First-principles data

- VTi2O5 (space group C2/c): r2SCAN meta-GGA total magnetic moment 0.00 μB/formula unit
- CdGe3Te4 (space group Pm): r2SCAN+rVV10 net moment 0.00 μB per formula unit
- Sn7Ti3O20 (space group Cmmm): HSE06 hybrid DFT net magnetic moment 0.00 μB/formula unit
- InNa5O4 (space group Pmmn): DFT (PBE) net magnetic moment 0.00 μB per formula unit
- CdNa2S2 (space group Ibam): r2SCAN meta-GGA net magnetic moment per formula unit 0.00 μB
- Cu2BaSi2 (space group I4/mmm): r2SCAN meta-GGA total magnetic moment 0.00 μB/formula unit
- Y7Li3Ge2S8 (space group R3m): r2SCAN meta-GGA magnetic moment 0.00 μB per formula unit
- Al2CoMn (space group I4/mmm): r2SCAN meta-GGA magnetic moment 0.00 μB per formula unit
- ZnCa2N2 (space group I4/mmm): DFT (PBE) total spin moment per formula unit 0.00 μB
- Ga3Zn4La (space group P4/mmm): r2SCAN+rVV10 magnetic moment 0.00 μB per formula unit
- AlGaCd2Sb2Te2 (space group Pm): r2SCAN+rVV10 total spin moment 0.00 μB per formula unit
- SnMnNa2S4 (space group I-4): DFT-LDA magnetic moment per formula unit 0.00 μB
- Rh4FeSi2 (space group R-3m): SOGGA magnetic moment 4.05 μB/formula unit
- Sn5P6O24 (space group R3): r2SCAN meta-GGA net moment per formula unit 0.00 μB
- IrLi2H (space group Immm): r2SCAN meta-GGA total magnetic moment 0.00 μB/formula unit
- AlSi38BC38N2 (space group Pm): r2SCAN meta-GGA net moment 0.00 μB per formula unit
- TiCr2GaN2 (space group P63/mmc): r2SCAN meta-GGA magnetic moment per formula unit 0.00 μB
- Hf4Sc6C8Te (space group P2/m): r2SCAN meta-GGA net magnetic moment 0.00 μB per formula unit
- Al3NiTa2 (space group P63/mmc): r2SCAN meta-GGA net magnetic moment 0.00 μB per formula unit
- RbUOBr4 (space group C2/m): r2SCAN+rVV10 total magnetic moment per formula unit 0.00 μB
- Mo2OsTe4 (space group P-1): r2SCAN+rVV10 net moment 0.00 μB per formula unit
- SrYScTe4 (space group P2/m): r2SCAN meta-GGA magnetic moment 0.00 μB per formula unit
- SnIrFe6 (space group C2/m): HSE06 hybrid DFT (remark: another spin order may be lower) net moment 19.07 μB/formula unit
- Ir9RuMn2 (space group P4/mmm): r2SCAN meta-GGA total spin moment 0.00 μB per formula unit
- GaCdRh2 (space group P4/mmm): r2SCAN meta-GGA total spin moment per formula unit 0.00 μB
- Au2Mn (space group I4/mmm): DFT (PBEsol) magnetic moment per formula unit 3.98 μB
- Ba3Hf2SnO9 (space group P-3m1): r2SCANh net magnetic moment 0.00 μB per formula unit
- NiCu3O4 (space group C2/m): r2SCAN+U net moment 0.00 μB/formula unit
- Heusler MnNi2Sb (space group Fm-3m): r2SCAN meta-GGA net magnetic moment 4.29 μB per formula unit
- PaSiO4 (space group I41/amd): r2SCAN meta-GGA magnetic moment 0.00 μB per formula unit
- GaInAg2Se4 (space group I-4): r2SCAN+rVV10 magnetic moment 0.00 μB per formula unit
- TaSc2S6 (space group R-3): vdW-DF-cx magnetic moment per formula unit 0.00 μB